[r2SCAN] orthorhombic LiYTe2 (lithium yttrium telluride) [#62]: cell volume (16 atoms) = 464.5 Å³
[r2SCAN-L] tetragonal Y2TiMoO8 (yttrium titanium molybdenum oxide) [#82]: cell volume (Z = 2) = 291.3 Å³, volume per atom = 12.14 Å³
[r2SCAN] Co3PtN [Pm-3m]: unit-cell volume (Z = 1) = 54.45 Å³
[r2SCAN] Hg3Sb2OF6 [C2]: conventional cell volume = 520.3 Å³, number of formula units Z = 2
[SevenNet-l3i5+D3(BJ) (machine-learned potential)] orthorhombic ordered ZnS0.5Se0.5 [#26]: unit cell volume = 169.1 Å³, number of atoms in the cell = 8
[MACE-MPA-0 (machine-learned potential)] tetragonal ordered MgS0.5Se0.5 [#141]: cell volume = 308.5 Å³, number of atoms in the cell = 16
[r2SCAN] hexagonal Y3O (yttrium oxide) [#182]: unit-cell volume (8 atoms) = 187.1 Å³
[r2SCAN] CaYSi2 [Amm2]: cell volume = 179.9 Å³, number of formula units Z = 2
[r2SCAN] hexagonal YbMgSn intermetallic [#186]: unit-cell volume (Z = 2) = 152.6 Å³
[r2SCAN] monoclinic VMo2N4 (vanadium molybdenum nitride) [#6]: unit cell volume = 71.96 Å³, number of formula units Z = 1, volume per atom = 10.28 Å³
[r2SCAN+rVV10] RaTiN2 [I-42d]: unit cell volume = 283.8 Å³, number of atoms in the cell = 16
[HISS] trigonal Ge6SiC [#156]: unit cell volume = 154.7 Å³, number of atoms in the cell = 8, volume per atom = 19.33 Å³